Computed values

| crystal | symmetry | theory | remark | result |
|---|---|---|---|---|
| C$_9$H$_5$N | P$\bar{1}$ | PET-MAD-S 1.6+D3(BJ) (machine-learned potential) | - | unit cell volume 336.5 Å³; number of formula units Z 2 |
| BaLaPt4 | F-43m | WC | - | unit cell volume 480.8 Å³; number of formula units Z 4; volume per atom 20.03 Å³ |
| U3Si | I4/mcm | r2SCAN+SOC | - | unit cell volume 305.1 Å³; number of formula units Z 4; volume per atom 19.07 Å³ |
| CaIn$_2$Sn$_2$ | P$\bar{3}$m1 | PBEsol | - | unit cell volume (5 atoms) 144.1 Å³; volume per atom 28.83 Å³ |
| Co | Fm-3m | PBEsol | - | unit cell volume 41.57 Å³; number of atoms in the cell 4; volume per atom 10.39 Å³ |
| Sr$_2$PbSnO | P4/mmm | r2SCAN | - | unit cell volume 132.3 Å³; number of atoms in the cell 5 |
| Sn3S5Te | P31m | r2SCAN+D3(BJ) | - | unit cell volume 223.9 Å³; number of atoms in the cell 9; volume per atom 24.87 Å³ |
| MnCu2SiS4 | Pmn21 | SevenNet-l3i5 (machine-learned potential) | - | unit cell volume (16 atoms) 297.9 Å³; volume per atom 18.62 Å³ |
| PtAuSn8 | C222 | PET-MAD-S 1.6 (machine-learned potential) | - | unit cell volume (Z = 2) 496.7 Å³; volume per atom 24.83 Å³ |
| GaIn$_4$P$_2$As$_3$ | I$\bar{4}$m2 | PBEsol | - | unit cell volume 517.4 Å³; number of atoms in the cell 20; volume per atom 25.87 Å³ |
| MoTlOF$_2$ | P4/mmm | vdW-DF-cx | doubtful | unit cell volume 72.37 Å³; number of formula units Z 1 |
| Li$_6$Bi$_2$O$_7$ | P2$_1$/c | r2SCAN | - | unit cell volume (30 atoms) 347.7 Å³ |
| MoFe$_3$B$_4$ | Pm | PBEsol | - | unit cell volume (8 atoms) 67.96 Å³ |
| Rh$_2$PtCu$_3$ | Pm | r2SCAN | - | unit cell volume (6 atoms) 78.00 Å³ |
| Rb2ZnI4 | P21/m | HSEsol | - | unit cell volume (Z = 2) 604.0 Å³; volume per atom 43.14 Å³ |
| α-quartz-type gallium(III) arsenate | - | LDA | - | unit cell volume 234.9 Å³; number of formula units Z 3 |